First-principles data

IrI₄ (iridium(IV) iodide) (space group C2/m, No. 12) by r²SCAN+rVV10 => mean electron mass 1.50 m_e
CsRuH₂F₈ (space group C2/m, No. 12) by r²SCAN => energy above hull 27 meV/atom, cohesive energy 3.68 eV/atom, density 3.25 g/cm³
Mg4TiN4 (space group P-1) by r²SCAN => density 3.13 g/cm³, energy above competing phases 34 meV/atom, cohesive energy 4.58 eV/atom
La₆As₃SeS₂ (space group C2/m, No. 12) by r²SCAN+rVV10 => interband ε2 (0.5 eV) 3.2, interband ε2 (0.75 eV) 0.86, interband ε2 (1 eV) 0.39, interband ε2 (1.25 eV) 0.26, interband ε2 (1.5 eV) 0.26, interband ε2 (2 eV) 1.2
LaScSe₂ (space group P4/mmm, No. 123) by MS-B86bl => energy of formation -1.7 eV/atom
TlRhVCl₆ (space group P312, No. 149) by r²SCAN+U+rVV10 => effective density of valence states at 300 K 2.6e+20 per cm³, distance to the next valence band of its spin 0.01 eV, distance to the valence top of the other spin 1.13 eV
Ga₄Se₃ (space group Pnnm, No. 58) by r²SCAN + SOC => valence spin splitting 0.00 meV, valence spin splitting coefficient α 0.00 eV Å, conduction spin splitting 0.00 meV, conduction spin splitting coefficient α 0.00 eV Å
KBPO₄F (space group Cc, No. 9) by r²SCAN => largest Pockels coefficient 0.96 pm/V, largest n3r 3.19 pm/V, largest n3r over the permittivity along the field 0.70 pm/V